First-principles data

HSE06 hybrid DFT predicts that V4NiPd (P2/m) has a unit cell volume of 76.59 Å³ and a number of atoms in the cell of 6.

r2SCAN meta-GGA predicts that In2GaAl3As6 (C2/m) has a unit cell volume of 482.5 Å³ and a number of atoms in the cell of 24.

r2SCAN meta-GGA predicts that Tl2SrNb6Cl18 (R-3) has a cell volume (hexagonal axes) of 2002 Å³ and a number of atoms in the cell of 81.

DFT (PBE) predicts that HfTiO4 (P2/c) has a conventional cell volume of 136.6 Å³ and a number of atoms in the cell of 12.